Calculated properties

[r²SCAN with HSE06 band edges] ordered In0.25Ga0.75N [Cm], Dy incorporated on the In sublattice, in equilibrium with the phases into which the crystal would decompose: midgap formation energy = 1.19 eV
[r²SCAN+rVV10 with HSE06 band edges] wurtzite-stannite SnHgAg2Se4, point defect V_Hg, in the growth limit that most favours this defect: midgap formation energy = 1.24 eV
[r²SCAN with HSE06 band edges] sodalite-type Mg4P6N12S, point defect Si_N, in the growth limit that most favours this defect: midgap formation energy = 6.03 eV
[r²SCAN with HSE06 band edges] Mg5Se4S [Immm, #71], point defect Tb_Mg, Wyckoff position 4i (0, 0, 0.41), at the chemical potential limit that most favours the defect: midgap formation energy = -0.58 eV
[r²SCAN with HSE06 band edges] Cu2ZnSiS4 [Pc], N on S's site, site 2a at 0.16 0.17 0.5, in the growth that favours it most (remark: further charges may be stable): midgap formation energy = 1.68 eV
[r²SCAN with HSE06 band edges] clinosafflorite (cobalt diarsenide), point defect Ge_As, site 4e, (x, y, z) = (0.35, 0.63, 0.13), μ limit with the lowest defect E_form: midgap formation energy = 0.45 eV
[r²SCAN with HSE06 band edges] chalcopyrite SnBeAs2 [I-42d, #122], point defect As_i, in the growth limit that most favours this defect: midgap formation energy = 3.41 eV
[r²SCAN with HSE06 band edges] 3R-copper scandium oxide, point defect H_i, in the growth limit that most favours this defect: midgap formation energy = 1.69 eV
[r²SCAN+rVV10 with HSE06 band edges] Ag2SnSe3 (silver tin selenide) [Imm2, #44], point defect V_Ag, in the growth limit that most favours this defect: midgap formation energy = 0.45 eV
[r²SCAN with HSE06 band edges] ZnPdF6 (zinc palladium fluoride) [R-3, #148], point defect V_Pd, in the growth limit that most favours this defect (remark: further charges may be stable): midgap formation energy = 7.21 eV
[r²SCAN+rVV10 with HSE06 band edges] GaSb (gallium antimonide), point defect V_Sb, in the growth limit that most favours this defect (remark: further charges may be stable): midgap formation energy = 2.74 eV
[r²SCAN with HSE06 band edges] CaMgSe2 (calcium magnesium selenide) [R-3m, #166], point defect V_Ca, in the growth limit that most favours this defect: midgap formation energy = -0.49 eV
[r²SCAN with HSE06 band edges] Ba2Cu2Cd2S5 (barium copper cadmium sulfide) [C2/m, #12], point defect N_S, Wyckoff position 4i (0.13, 0, 0.44), at the chemical potential limit that most favours the defect: midgap formation energy = 3.26 eV
[r²SCAN with HSE06 band edges] InAlN2 (indium aluminum nitride) [Pmc2_1, #26], point defect Mg_Al, assuming phase equilibrium with the bulk decomposition products (remark: further charges may be stable): midgap formation energy = 0.96 eV
[r²SCAN with HSE06 band edges] quartz-type boron arsenate, point defect B_As, in the growth limit that most favours this defect (remark: further charges may be stable): midgap formation energy = 2.56 eV
[r²SCAN+rVV10 with HSE06 band edges] Cd5TeS4 [I-4m2, #119], point defect S_Cd, site 4e, (x, y, z) = (0, 0, 0.19), μ limit with the lowest defect E_form: midgap formation energy = 2.10 eV
[r²SCAN with HSE06 band edges] MgGa4O7 (magnesium gallium oxide) [C2/c, #15], point defect Zn_Ga, at (0.12, 0.44, 0.71), Wyckoff 8f, defect E_form minimized over allowed chemical potentials: midgap formation energy = 1.30 eV
[r²SCAN with HSE06 band edges] SrTiO3 [P4mm], La on Sr's site, in the growth that favours it most (remark: By its imaginary polar vibration the perfect crystal would distort at 0 K, and these numbers are for the undistorted form): midgap formation energy = -1.47 eV
[r²SCAN with HSE06 band edges] delafossite silver aluminate [R-3m, #166], point defect Ag_i, assuming phase equilibrium with the bulk decomposition products: midgap formation energy = 4.92 eV
[r²SCAN with HSE06 band edges] SrGa2Si2O8 [C2/c], Ga on Si's site, site 8f at 0.14 0.42 0.9, in the growth that favours it most (remark: From another starting structure this defect rearranged the whole cell, so a lower form exists, its energies are upper limits, and its levels may be wrong): midgap formation energy = 1.15 eV
[r²SCAN with HSE06 band edges] YAl7N8 [Cm], Mg on Y's site, in the growth that favours it most (remark: further charges may be stable; Its formation energy is below zero at every Fermi level, so either the crystal takes up this defect in bulk, or a competing phase that would limit it isn't listed): midgap formation energy = -1.59 eV
[r²SCAN with HSE06 band edges] CuSrSF [P4/nmm, #129], point defect V_Cu, in the growth limit that most favours this defect: midgap formation energy = -0.66 eV
[r²SCAN with HSE06 band edges] Zn2VN3 (zinc vanadium nitride) [Cmc2_1, #36], interstitial vanadium, assuming phase equilibrium with the bulk decomposition products (remark: further charges may be stable): midgap formation energy = 2.53 eV
[r²SCAN with HSE06 band edges] NaErO2 [C2/c], interstitial O, in the growth that favours it most: midgap formation energy = 2.07 eV
[r²SCAN with HSE06 band edges] LaInS3 (lanthanum indium sulfide) [Pnma, #62], point defect Zr_La, in the growth limit that most favours this defect (remark: further charges may be stable): midgap formation energy = 1.79 eV
[r²SCAN+rVV10 with HSE06 band edges] β-germanium disulfide, point defect Sb_Ge, site 4e, (x, y, z) = (0.34, 0.5, 0.7), μ limit with the lowest defect E_form: midgap formation energy = 1.16 eV
[r²SCAN+rVV10 with HSE06 band edges] GeS (germanium monosulfide) [P2_1/m, #11], point defect H_i, in the growth limit that most favours this defect (remark: The perfect crystal gains by a distortion that a defect or a carrier set off in another calculation, so it is probably unstable at 0 K, and these numbers are for the undistorted form): midgap formation energy = 1.63 eV
[r²SCAN with HSE06 band edges] Ba3IrC3N3 [P6_3/m, #176], point defect V_Ba, in the growth limit that most favours this defect (remark: further charges may be stable): midgap formation energy = 1.62 eV
[r²SCAN+rVV10 with HSE06 band edges] PtN2S2 [C2/m, #12], point defect V_S, assuming phase equilibrium with the bulk decomposition products: midgap formation energy = 1.82 eV
[r²SCAN with HSE06 band edges] MgGeP2 (magnesium germanium phosphide) [I-42d, #122], point defect O_P, in the growth limit that most favours this defect: midgap formation energy = 2.66 eV
[r²SCAN with HSE06 band edges] RbGaCr2O8 (rubidium gallium chromium oxide) [C2/m, #12], point defect Si_Ga, assuming phase equilibrium with the bulk decomposition products (remark: further charges may be stable): midgap formation energy = 0.77 eV
[r²SCAN+rVV10 with HSE06 band edges] Cd3SeS2 [Fdd2, #43], point defect N_S, 8a site, fractional coordinates 0, 0, 0.63, growth limit where the defect forms most readily: midgap formation energy = 2.95 eV